Ir$_{2}$Te$_{3}$ [Pbcn] by r2SCAN -> calculated band gap with spin-orbit coupling 0.00 eV
SeF [P1] by r2SCAN+rVV10 -> mean electron effective mass 0.46 electron masses
Hf$_{2}$Al$_{2}$Ca$_{3}$SiO$_{12}$ [I-42d] by r2SCAN -> bulk modulus 140 GPa
Zn$_{3}$W (210) surface [Pm-3m] by r2SCAN -> work function 4.30 eV
rhombohedral TaLiO$_{3}$ [R3c], diffusion of O-site F via O vacancies, triply positive by r2SCAN (remark: The guest and the vacancy have formal charges of one sign, so they may repel, and be kept together only by the definition) -> migration barrier (in all three dimensions) 1.05 eV, top of the highest hop in which the guest moves 0.80 eV
NaNi2IO6 [R3] by r2SCAN+U -> formation energy -1.05 eV per atom
WO$_{3}$ [Aem2] by HSE06 -> formation energy -2.11 eV per atom [expt.: WO3 (yellow, P21/c): formation enthalpy -840 kJ/mol (298 K)]
Ba3Mn2TaO9 [C2/m] by r2SCAN+U -> hole mass (at 2° from [10−1]) 0.17 m_e, hole mass (along b) 3.7 m_e, hole mass (at 18° from [101]) 4.3 m_e
tetragonal KHF$_{2}$ (100) surface, terminated by F over KH by r2SCAN -> outer atoms move out from slab middle (F) -0.10 Å
largely disordered Tc$_{3}$Sr gate on amorphous Al$_{2}$O$_{3}$, interfacial oxygen 4.5 nm⁻² by r2SCAN with HSE06 band edges (remark: a learned potential made the glass; doubtful) -> hole barrier 4.779 eV
K2CoWO10P2 [P41212, no. 92] by HSE06 -> sizes of the largest moments within atomic spheres (Co) 2.63 μB
SnPdBa$_{2}$ [R3m] by r2SCAN+rVV10 -> log moment slope with log volume -6.41, hydrostatic bulk modulus 11.6 GPa
HgGa2GeP4 [I-42m], temperature: 300, grain: 50 by Boltzmann equation in PET-MAD, on a structure that the potential relaxed and DFT didn't -> mean lattice thermal conductivity at 300 K by the Boltzmann equation in a learned potential 11.88 W/(m K), lattice thermal conductivity in its best direction at 300 K by the Boltzmann equation in a learned potential 12.62 W/(m K), lattice thermal conductivity in its worst direction at 300 K by the Boltzmann equation in a learned potential 10.39 W/(m K), ratio of the best direction's lattice thermal conductivity to the worst's at 300 K by the Boltzmann equation in a learned potential 1.21, mean lattice thermal conductivity with one isotope of each element at 300 K by the Boltzmann equation in a learned potential 12.29 W/(m K), mean width of the phonons, as a share of their frequency, at 300 K by the Boltzmann equation in a learned potential 0.59 %
Ca3Al2Sn4 [C2/m] by r2SCAN -> interband ε2 (0.5 eV) 9.4, interband ε2 (0.75 eV) 10, interband ε2 (1 eV) 20, interband ε2 (1.25 eV) 27, interband ε2 (1.5 eV) 29, interband ε2 (2 eV) 21
Sn$_{2}$IrBa [Cmcm] by r2SCAN (remark: metallic, and in good metals electrons carry most of the heat) -> bulk over shear modulus 2.20, longitudinal sound speed 3.45 km/s, transverse sound speed 1.84 km/s, mean sound speed 2.05 km/s, Debye temperature 204 K, minimum lattice thermal conductivity 0.44 W/(m K)
Ge$_{9}$C, (010) thin film, roughly 8 angstroms thick by HSE06 -> calculated band gap 0.42 eV